Calculated properties

rhombohedral NaTlO<sub>2</sub>(10-14) covered by cubic LaP(100)
functional: r2SCAN+rVV10
ideal work of separation: 0.883 J m-2
shortest interfacial contact distance: 2.39 Å
interface dipole potential step ΔV: 0.435 eV

NiPt<sub>6</sub>Au (P4/mmm, tetragonal)
functional: DFT-r2SCAN
magnitude of the spin contribution to the nickel magnetic moment in the presence of SOC: 1.05 Bohr magnetons

Y<sub>2</sub>RhB<sub>10</sub> (Pbam, orthorhombic)
functional: DFT-r2SCAN
cell volume per atom: 10.2 Å³/atom

Sc<sub>2</sub>Co<sub>2</sub>Sn (Cmmm, orthorhombic)
functional: DFT-r2SCAN
magnitude of the Co quadrupole coupling constant: 23.6 MHz
highest pure quadrupole resonance frequency of cobalt: 4.75 MHz
electric field gradient V<sub>zz</sub> at Sn: -17.8 ×10²¹ V/m²
Sn-site field-gradient asymmetry parameter: 0.30